Simulation summary

SevenNet-0 (machine-learned potential) run on triclinic Sr4Zr3PbO12 in P-1 finished: unit cell volume = 290.9 Å³, number of atoms in the cell = 20
r²SCAN run on MnFe3As8 in P2/m finished: cell volume = 191.2 Å³, number of atoms in the cell = 12
LDA run on cubic AuAgCuZn in F-43m finished: unit cell volume (16 atoms) = 226.3 Å³
r²SCAN run on orthorhombic TiRhAs in Pnma finished: volume of the unit cell = 179.3 Å³, number of formula units Z = 4
GGA-PBEsol run on monoclinic Pt2Pd2Sn in C2/m finished: volume of the conventional unit cell (Z = 2) = 156.6 Å³
r²SCAN run on orthorhombic Ti3RhN in Cmcm finished: unit cell volume = 267.4 Å³, number of formula units Z = 4
r²SCAN run on K2ZrF6 in C2/c finished: cell volume V (Z = 4) = 517.1 Å³
r²SCAN run on Fe2OsAl in P4/nmm finished: unit-cell volume = 101.2 Å³, number of atoms in the cell = 8
r²SCAN run on MgHf2Ni2 in P4/mbm finished: unit cell volume (10 atoms) = 166.7 Å³
r²SCAN run on MgF2 in Pa-3 finished: cell volume = 118.9 Å³, number of atoms in the cell = 12
GGA-PBEsol run on tetragonal La2FeIr4Si3 in P-4m2 (remark: not the ground state) finished: unit cell volume (Z = 1) = 171.9 Å³
MS2 run on rhombohedral Zr2CN in R-3m finished: unit cell volume (hexagonal axes, Z = 3) = 149.7 Å³
r²SCAN run on monoclinic La6Pt3Ge in P2_1/m finished: cell volume V = 611.8 Å³, number of atoms in the cell = 20
r²SCAN run on rhombohedral TiInSeS in R3m finished: conventional cell volume (hexagonal axes) = 264.8 Å³, number of atoms in the cell = 12
MACE-MPA-0 (machine-learned potential) run on tetragonal SnO2 in I4/m finished: volume of the conventional unit cell = 374.2 Å³, number of formula units Z = 8
PET-OMat-S (machine-learned potential) run on tetragonal Ca2Pb3Sn2Sb in P-4m2 finished: cell volume (8 atoms) = 233.8 Å³